First-principles data

We ran GGA-PBEsol on orthorhombic NbZrTa₂Si₈ [Amm2, no. 38] and found that its cell volume V (Z = 2) is 361.9 Å³.
We ran GGA-PBEsol on orthorhombic Ra₂Pd₂Au [Cmce, no. 64] and found that its cell volume V (Z = 4) is 533.4 Å³.
When monoclinic FeCuNi₂ [P2/m, no. 10] is calculated with SevenNet-0 (machine-learned potential), the cell volume V (Z = 1) is 44.89 Å³.
We ran r²SCAN on tetragonal CuMn₂InTe₄ [I4̄2m, no. 121] and found that its cell volume V is 492.3 Å³, its number of atoms in the cell is 16 and its volume per atom is 30.77 Å³.
When alpha-MgH2 [P42/mnm] is calculated with DFT-LDA, the cell volume V is 57.99 Å³ and the number of formula units Z is 2.
We ran mBEEF on hexagonal Zr₃PtNiAgAl₃ [P6̄, no. 174] and found that its cell volume V is 154.7 Å³ and its number of formula units Z is 1.
When Sr2NiNbO6 [I4/m] is calculated with r²SCAN, the cell volume V (20 atoms) is 239.6 Å³.
When monoclinic RbK₃Zn₂Se₄ [Cm, no. 8] is calculated with PET-MAD-S 1.6 (machine-learned potential), the cell volume V is 602.5 Å³, the number of atoms in the cell is 20 and the volume per atom is 30.13 Å³.
We ran r²SCAN on tetragonal HfCoGe₂ [P4/nmm, no. 129] and found that its cell volume V is 124.9 Å³ and its number of atoms in the cell is 8.
When trigonal K₃Na₃Bi₇Te₁₄ [P3m1, no. 156] is calculated with r2SCAN+rVV10, the cell volume V (27 atoms) is 925.3 Å³ and the volume per atom is 34.27 Å³.
When romarchite (SnO) is calculated with DFT-LDA, the cell volume V (4 atoms) is 66.64 Å³ and the volume per atom is 16.66 Å³.
We ran r2SCAN+SOC on SrMgIn2Al [I-4m2] and found that its cell volume V is 262.3 Å³ and its number of formula units Z is 2.
When Ge2Si3 [Cm] is calculated with GGA-PBEsol, the cell volume V (20 atoms) is 423.4 Å³.
When monoclinic Y₅SbTe₅ [C2/m, no. 12] is calculated with r2SCAN+rVV10, the cell volume V (22 atoms) is 689.5 Å³.
We ran HSE on rhombohedral Cs₃AlGa₂Bi₃H₃ [R3, no. 146] and found that its cell volume V (hexagonal axes, 36 atoms) is 1091 Å³.
When hexagonal Y₃InN₂ [P6₃/mmc, no. 194] is calculated with HSE, the cell volume V (12 atoms) is 226.2 Å³.